DFT results

Q: What does LDA give for ZrCuGe (P6_3/mmc)?
A: The unit cell volume (Z = 2) is 93.93 Å³.

Task: estimate the r2SCAN+rVV10 result for Ag7Tl (Fm-3m).
Answer: unit cell volume 569.3 Å³, number of atoms in the cell 32 and volume per atom 17.79 Å³

Task: estimate the r2SCAN result for Rh7Pt2 (P-31m).
Answer: unit cell volume (Z = 1) 126.6 Å³

Q: What does SevenNet-0 (machine-learned potential) give for TaW6Co (P4/mmm)?
A: The unit cell volume is 126.5 Å³ and the number of atoms in the cell is 8.

Q: What does r2SCAN+U give for Sr2TiVO6 (C2/m)?
A: The unit cell volume is 234.0 Å³ and the number of formula units Z is 2.

Q: What does PBE give for ZrOSe (Pnma)?
A: The unit cell volume is 201.6 Å³ and the number of atoms in the cell is 12.

Task: estimate the SevenNet-l3i5 (machine-learned potential) result for HfSnO4 (Pnc2).
Answer: unit cell volume 148.8 Å³ and number of atoms in the cell 12

Q: What does PBE+D3(BJ) give for PtSeTe (P3m1)?
A: The unit cell volume is 65.34 Å³, the number of formula units Z is 1 and the volume per atom is 21.78 Å³.

Task: estimate the PET-OMAD-S (machine-learned potential) result for Ga2Al2N2AsP (P2).
Answer: unit cell volume 124.5 Å³ and number of formula units Z 1

Q: What does HSE06 give for NiB4 (R-3m)?
A: The unit cell volume (hexagonal axes) is 107.8 Å³ and the number of formula units Z is 3.

Task: estimate the SevenNet-0 (machine-learned potential) result for Pd2GeSi (Pmc2_1).
Answer: unit cell volume 125.9 Å³ and number of formula units Z 2

Task: estimate the PET-OMat-S (machine-learned potential) result for NaZnVO4 (Cmcm).
Answer: unit cell volume (28 atoms) 354.1 Å³ and volume per atom 12.65 Å³